Computed values

Crystal; Symmetry; Method; Hull distance [meV per atom]; Total density of states (TDOS) at EF [per eV per atom]; Band-structure Sommerfeld coefficient γ_band [mJ/(mol K²)]; ρ [g/cm³]; ΔHf (incl. SOC) [eV/atom]
Ba3AcMn2O8; Amm2; r²SCAN+U; 0.0; 0.04; 1.3; 7.01; -2.832